Computed values

Task: estimate the DFT-r2SCAN result for AlZn3Ag in Cm, no. 8.
Answer: shear modulus 27.4 GPa, Young's modulus 74.9 GPa, lateral contraction ratio ν 0.37, ρ_calc 7.25 g cm⁻³, bulk modulus (K) 93.0 GPa and A^U 0.61